Ba2TiIrO6 in Fm-3m by r2SCAN meta-GGA -> ⟨V_Bader⟩(Ba) 20.2 Å^3, ⟨V_Bader⟩(Ti) 7.0 Å^3, ⟨V_Bader⟩(Ir) 11.8 Å^3, ⟨V_Bader⟩(O) 11.5 Å^3
BaPdGa₂Ge in I4mm by r2SCAN meta-GGA -> ⟨V_Bader⟩(Ba) 25.1 Å^3, ⟨V_Bader⟩(Pd) 23.1 Å^3, ⟨V_Bader⟩(Ga) 18.3 Å^3, ⟨V_Bader⟩(Ge) 24.3 Å^3
SnWF₅ in C2/c by r²SCAN+U -> ⟨V_Bader⟩(Sn) 21.4 Å^3, ⟨V_Bader⟩(W) 14.0 Å^3, ⟨V_Bader⟩(F) 14.1 Å^3
TiV₃Sb₂(PO₄)₆ in P1 by r²SCAN+U -> ⟨V_Bader⟩(Ti) 8.1 Å^3, ⟨V_Bader⟩(V) 8.0 Å^3, ⟨V_Bader⟩(Sb) 20.2 Å^3, ⟨V_Bader⟩(P) 2.9 Å^3, ⟨V_Bader⟩(O) 15.8 Å^3
VAgGa in P21/m by r2SCAN meta-GGA -> ⟨V_Bader⟩(V) 12.4 Å^3, ⟨V_Bader⟩(Ag) 17.4 Å^3, ⟨V_Bader⟩(Ga) 16.7 Å^3
Ba₃PdAs₂ in Pnma by r²SCAN+rVV10 -> ⟨V_Bader⟩(Ba) 29.5 Å^3, ⟨V_Bader⟩(Pd) 24.5 Å^3, ⟨V_Bader⟩(As) 37.3 Å^3
Ce₃Ru₄Ge₁₃ in P4₂mc by r2SCAN meta-GGA -> ⟨V_Bader⟩(Ce) 19.3 Å^3, ⟨V_Bader⟩(Ru) 17.9 Å^3, ⟨V_Bader⟩(Ge) 18.5 Å^3
Y₄Ir₂Cu in R3̄m by r2SCAN meta-GGA -> ⟨V_Bader⟩(Y) 16.4 Å^3, ⟨V_Bader⟩(Ir) 36.4 Å^3, ⟨V_Bader⟩(Cu) 20.2 Å^3
C₁₀H₁₁BrN₄ in P1̄ by r²SCAN+rVV10 -> ⟨V_Bader⟩(C) 9.7 Å^3, ⟨V_Bader⟩(H) 6.2 Å^3, ⟨V_Bader⟩(N) 13.5 Å^3, ⟨V_Bader⟩(Br) 38.1 Å^3
Rb₂FeSe₂ in Ibam by r²SCAN+rVV10 -> ⟨V_Bader⟩(Rb) 29.6 Å^3, ⟨V_Bader⟩(Fe) 13.7 Å^3, ⟨V_Bader⟩(Se) 41.2 Å^3
Hf₄ZrPd in P4/mmm by r2SCAN meta-GGA -> ⟨V_Bader⟩(Hf) 20.1 Å^3, ⟨V_Bader⟩(Zr) 22.5 Å^3, ⟨V_Bader⟩(Pd) 22.0 Å^3
RbSc(SO₄)₂ in P3̄m1 by r2SCAN meta-GGA -> ⟨V_Bader⟩(Rb) 26.6 Å^3, ⟨V_Bader⟩(Sc) 8.3 Å^3, ⟨V_Bader⟩(S) 3.5 Å^3, ⟨V_Bader⟩(O) 16.9 Å^3
KTmSnCl₆ in P312 by r²SCAN+rVV10 -> ⟨V_Bader⟩(K) 21.8 Å^3, ⟨V_Bader⟩(Tm) 13.8 Å^3, ⟨V_Bader⟩(Sn) 22.4 Å^3, ⟨V_Bader⟩(Cl) 35.4 Å^3
NiRhSn₄ in P4/mmm by r2SCAN meta-GGA -> ⟨V_Bader⟩(Ni) 15.4 Å^3, ⟨V_Bader⟩(Rh) 20.6 Å^3, ⟨V_Bader⟩(Sn) 21.9 Å^3
ordered Rb₀.₂₅Na₀.₇₅CaCl₃ in Im3̄ by r²SCAN+rVV10 -> ⟨V_Bader⟩(Rb) 28.4 Å^3, ⟨V_Bader⟩(Na) 10.7 Å^3, ⟨V_Bader⟩(Ca) 12.8 Å^3, ⟨V_Bader⟩(Cl) 35.1 Å^3
CsRb₂Ge₂Br₇ in C2/m by r²SCAN+rVV10 -> ⟨V_Bader⟩(Cs) 39.1 Å^3, ⟨V_Bader⟩(Rb) 30.5 Å^3, ⟨V_Bader⟩(Ge) 16.9 Å^3, ⟨V_Bader⟩(Br) 39.4 Å^3
C28H28N2NiO2S4 in P-1 by r²SCAN+rVV10 -> ⟨V_Bader⟩(N) 11.9 Å^3, ⟨V_Bader⟩(H) 6.6 Å^3, ⟨V_Bader⟩(Ni) 10.2 Å^3, ⟨V_Bader⟩(C) 10.5 Å^3, ⟨V_Bader⟩(O) 13.0 Å^3, ⟨V_Bader⟩(S) 28.2 Å^3
Ag₂CdSiSe₄ in I4̄2m by r²SCAN+rVV10 -> ⟨V_Bader⟩(Ag) 23.3 Å^3, ⟨V_Bader⟩(Cd) 22.1 Å^3, ⟨V_Bader⟩(Si) 8.9 Å^3, ⟨V_Bader⟩(Se) 31.2 Å^3
Rb4SnO4 in P-1 by r2SCAN meta-GGA -> ⟨V_Bader⟩(Rb) 26.8 Å^3, ⟨V_Bader⟩(Sn) 14.9 Å^3, ⟨V_Bader⟩(O) 19.8 Å^3
YRhIrGa₂ in I4̄m2 by r2SCAN meta-GGA -> ⟨V_Bader⟩(Y) 15.5 Å^3, ⟨V_Bader⟩(Rh) 19.7 Å^3, ⟨V_Bader⟩(Ir) 23.0 Å^3, ⟨V_Bader⟩(Ga) 15.1 Å^3
Rb₃OsO₄(OH)₂ in P2₁/m by r2SCAN meta-GGA -> ⟨V_Bader⟩(Rb) 25.9 Å^3, ⟨V_Bader⟩(Os) 9.9 Å^3, ⟨V_Bader⟩(O) 16.5 Å^3, ⟨V_Bader⟩(H) 2.4 Å^3
Au2ZnAl in C2/m by r2SCAN meta-GGA -> ⟨V_Bader⟩(Au) 22.3 Å^3, ⟨V_Bader⟩(Zn) 11.5 Å^3, ⟨V_Bader⟩(Al) 7.1 Å^3
TaPd₄Cu₅ in P1̄ by r2SCAN meta-GGA -> ⟨V_Bader⟩(Ta) 13.0 Å^3, ⟨V_Bader⟩(Pd) 15.9 Å^3, ⟨V_Bader⟩(Cu) 11.7 Å^3
Ag2CuPO4 in P1 by r2SCAN meta-GGA -> ⟨V_Bader⟩(Ag) 18.2 Å^3, ⟨V_Bader⟩(Cu) 11.1 Å^3, ⟨V_Bader⟩(P) 2.8 Å^3, ⟨V_Bader⟩(O) 12.9 Å^3